Calculated properties

Crystal	Space group	Theory	Result
InAlCl4	No. 14	r²SCAN	unit-cell volume 717.8 Å³; number of atoms in the cell 24; volume per atom 29.91 Å³
zincblende SiSn	-	GGA-PBEsol	unit-cell volume (8 atoms) 215.6 Å³
PbHg5S3Se3	Cm	LDA	unit-cell volume 653.4 Å³; number of atoms in the cell 24
Ta6Pt7	No. 166	EAM (force field)	unit-cell volume (hexagonal axes) 665.5 Å³; number of formula units Z 3; volume per atom 17.06 Å³
LaMnSi3	No. 107	mBEEF	unit-cell volume (Z = 2) 170.7 Å³
La3Nb2N6	No. 139	r²SCAN	unit-cell volume (Z = 2) 334.8 Å³
KTi4N5	No. 166	r²SCAN	unit-cell volume (hexagonal axes) 324.0 Å³; number of formula units Z 3; volume per atom 10.80 Å³
Li2YLuS4	I-4m2	GGA-PBEsol	unit-cell volume (Z = 2) 309.4 Å³
B-type Sm2O3	-	r²SCAN	unit-cell volume (Z = 6) 448.5 Å³
LiBiO3	No. 161	r²SCAN-L	unit-cell volume (hexagonal axes, Z = 6) 349.5 Å³
Cu2MgS2	No. 72	HSEsol	unit-cell volume 353.6 Å³; number of formula units Z 4; volume per atom 17.68 Å³
SrNi4O8	R-3m	r²SCAN+U	unit-cell volume (hexagonal axes, 39 atoms) 498.4 Å³
OsIr3	No. 194	r²SCAN	unit-cell volume 113.4 Å³; number of formula units Z 2; volume per atom 14.18 Å³
Au2MgGeS3Se	No. 8	SG4	unit-cell volume 348.1 Å³; number of atoms in the cell 16
Ca5Nb4O15	No. 165	HSE06	unit-cell volume 593.3 Å³; number of atoms in the cell 48
2H-WS2	No. 194	r²SCAN+rVV10	unit-cell volume 108.4 Å³; number of atoms in the cell 6